Calculated properties

Calculations on Ti<sub>2</sub>NiSi<sub>2</sub> [P4/mbm, #127] with r2SCAN yield a total magnetic moment of 0.00 μB per formula unit.
Calculations on MgMnTi<sub>2</sub>O<sub>6</sub> [R3, #146] with r²SCAN+U yield a total spin moment per formula unit of 0.00 μB.
With r2SCAN, we obtain for BaIrPbO<sub>6</sub> [P312, #149] (remark: another spin order may be lower) a total spin moment per formula unit of 2.98 μB.
With r²SCAN+rVV10, we obtain for AuH<sub>4</sub>CoO<sub>4</sub> [P-1, #2] (remark: another spin order may be lower) a total spin moment of 2.44 μB/formula unit.
With r²SCAN+U, we obtain for CoIrO<sub>3</sub> [P-42<sub>1</sub>m, #113] a total spin moment of 0.00 μB/formula unit.
Calculations on LuScO<sub>3</sub> [R-3, #148] with PBE yield a total magnetic moment of 0.00 μB per formula unit.
Calculations on Tl<sub>3</sub>TaO<sub>4</sub> [Imm2, #44] with r²SCAN+rVV10 yield a total magnetic moment of 0.00 μB per formula unit.
With WC, we obtain for L10 NiFe a total magnetic moment per formula unit of 3.16 μB.
With r²SCAN+U, we obtain for NbV<sub>3</sub>O<sub>4</sub>(PO<sub>4</sub>)<sub>4</sub> [I4, #79] a total magnetic moment per formula unit of 0.00 Bohr magnetons.
Calculations on Hf<sub>3</sub>ReOs<sub>2</sub>N [Fd-3m, #227] with r2SCAN yield a total magnetic moment per formula unit of 0.00 Bohr magnetons.
With r2SCAN, we obtain for Tl<sub>2</sub>CdNp<sub>3</sub>O<sub>12</sub> [C2/m, #12] a net moment per formula unit of 0.00 μB.
Calculations on UReB<sub>3</sub> [P6<sub>3</sub>/mmc, #194] with PBE yield a magnetic moment of 0.00 μB/formula unit.
Calculations on Ba<sub>4</sub>Zn<sub>6</sub>As<sub>6</sub>O [P-4m2, #115] with r²SCAN+rVV10 yield a total magnetic moment per formula unit of 0.00 Bohr magnetons.
With r2SCAN, we obtain for ScHfGaGe<sub>3</sub> [Amm2, #38] a total spin moment of 0.00 μB/formula unit.
Calculations on CoBC4N4 [C2/c] with PBEsol yield a magnetic moment of 0.00 μB per formula unit.
Calculations on Ta<sub>3</sub>Cr<sub>3</sub>N [Fd-3m, #227] with r2SCAN yield a total magnetic moment per formula unit of 0.75 μB.
With r²SCAN+rVV10, we obtain for ThPCl [P4/nmm] a magnetic moment of 0.00 μB/formula unit.
Calculations on chalcopyrite-type ZnSnSb<sub>2</sub> with r²SCAN+rVV10 yield a total spin moment of 0.00 μB/formula unit.
With r²SCAN+U, we obtain for Tl<sub>2</sub>MgMnF<sub>6</sub> [Fm-3m, #225] a magnetic moment of 0.00 μB per formula unit.
Calculations on Mn2Zn [I4/mmm] with r2SCAN yield a magnetic moment per formula unit of 0.00 μB.
Calculations on In<sub>6</sub>Mn<sub>2</sub>PtO<sub>8</sub> [Fm-3m, #225] with PBE+U yield a magnetic moment per formula unit of 0.00 μB.
With r2SCAN, we obtain for KNi10Si5 [P4/m] a total spin moment per formula unit of 0.00 μB.
Calculations on Rb<sub>3</sub>Pu<sub>2</sub>O<sub>7</sub> [I4/mmm, #139] with r2SCAN yield a net moment per formula unit of 0.00 μB.
With r²SCAN+rVV10, we obtain for Sr<sub>2</sub>H<sub>2</sub>IBr [P4/nmm, #129] a total magnetic moment per formula unit of 0.00 Bohr magnetons.
With r²SCAN+rVV10, we obtain for Nb<sub>2</sub>SeO<sub>6</sub> [P2, #3] a magnetic moment of 0.00 μB per formula unit.
Calculations on perovskite CaRuO<sub>3</sub> with PBEsol yield a net magnetic moment of 1.17 μB per formula unit.
With r2SCAN, we obtain for ZnP<sub>2</sub>H<sub>2</sub> [C2, #5] a total spin moment of 0.00 μB per formula unit.
Calculations on TiCuZn [P-62m, #189] with r2SCAN yield a magnetic moment per formula unit of 0.74 μB.
Calculations on CaCuGe2O6 [C2/c] with r²SCAN+U yield a net moment of 0.00 μB/formula unit.
Calculations on NaLa<sub>2</sub>IrO<sub>6</sub> [P2<sub>1</sub>/c, #14] with r2SCAN yield a total spin moment of 0.00 μB/formula unit.
With r²SCAN+rVV10, we obtain for Ba2O [P-3m1] a net magnetic moment of 0.00 μB/formula unit.
Calculations on CoGaAl [P4mm, #99] with r2SCAN yield a magnetic moment per formula unit of 0.01 μB.